Computed values

Crystal & Space group & Case & Theory & Bulk modulus [GPa] \\
\hline
rhombohedral GaCu2AuLu4 & R-3m, #166 & cell parameters taken from Sc4AuCu2Ga & MACE-MPA-0 (machine-learned potential) & 132 \\